Simulation summary

Crystal  Space group  Method  Result
GdAuIn  P-62m  PET-OMat-S (machine-learned potential)  unit cell volume 215.7 Å³; number of atoms in the cell 9
Sc2Cl2I3Br  P1  PET-MAD-S 1.6+D3(BJ) (machine-learned potential)  unit cell volume 274.6 Å³; number of formula units Z 1